First-principles data

[r2SCAN with spin–orbit coupling] NaAgRuCl6 (space group P-31c): magnetocrystalline anisotropy K = 0.34 MJ/m³, E_MAE = 0.45 meV per magnetic atom
[DFT-r2SCAN] CaMgIr2Ga2 (space group P-3m1): stiffness coefficient c11 = 210 GPa, stiffness coefficient c12 = 87.1 GPa, stiffness coefficient c13 = 47.5 GPa, stiffness coefficient c33 = 97.8 GPa, stiffness coefficient c44 = 44.5 GPa, stiffness coefficient c14 = 21.9 GPa
[DFT-r2SCAN] ordered Hf0.5Zr0.5O2 (space group Pc), Ga_Hf-Sr_Hf pair, ordered arrangement of the alloy atoms (remark: the host may rearrange around Ga_Hf–Sr_Hf(-1)): Eb for Ga_Hf′ + Sr_Hf^{×} → (Ga_Hf-Sr_Hf)′ (positive = bound) = 1.31 eV
[DFT-r2SCAN] orthorhombic cobalt monophosphide (CoP) (space group Pnma), (001) surface plane, top layer P, then Co: sphere-integrated magnetic moment of the topmost cobalt atoms = 0.00 μB